Formula & Space group & Theory & Result \\
\hline
triclinic intermetallic Sc13Sn2 & P-1 & r2SCAN & electronic density of states at the Fermi level N(EF) 1.05 per eV per atom \\
tetragonal intermetallic Ni5Cu2Zn & I4/mmm & r2SCAN & reflectance at 450 nm 57 %; reflectance at 550 nm 66 %; reflectance at 633 nm 67 %; reflectance at 650 nm 68 % \\
orthorhombic intermetallic NbAuLi & Cmme & PET-OMat-S (machine-learned potential) & lowest optical phonon frequency at Γ (imaginary shown as negative) 33.42 cm⁻¹ \\
monoclinic Ca2BiCrO6 (calcium bismuth chromium oxide) & P21/m & r²SCAN+U & mean atoms-in-molecules (AIM) basin volume for Ca 11.5 Å3; mean atoms-in-molecules (AIM) basin volume for Cr 8.0 Å3; mean atoms-in-molecules (AIM) basin volume for Bi 12.1 Å3; mean atoms-in-molecules (AIM) basin volume for O 13.2 Å3 \\